r2SCAN and r2SCAN+rVV10 predicts that Ba5As2O2 (Ima2) has a largest electro-optic tensor element rij of 3.24 pm/V, a maximum electro-optic figure of merit n³r of 56.9 pm/V and a largest electro-optic n³r normalised to the permittivity along the field of 2.78 pm/V.
r2SCAN meta-GGA predicts that orthorhombic Ni-Sn compound Ni5Sn (Cmmm, orthorhombic) has a cell parameter a of 3.676 angstrom, a unit-cell parameter b of 10.61 angstrom, a c of 3.645 angstrom, a D_calc of 9.627 g/cm³, a ⟨dNN⟩ of 2.486 angstrom and a smallest first-neighbour distance of nickel of 2.435 angstrom.